Computed values

r2SCAN+rVV10 predicts that antimony-121 Mössbauer spectra of monoclinic Sb2OSe2 in No. 12 has a mean isomer shift δ with respect to InSb of -5.20 mm/s.
DFT (r2SCAN) predicts that the 121Sb Mössbauer spectrum of YPd2Sb2 in P4/nmm has a mean isomer shift δ with respect to InSb of 0.58 mm/s.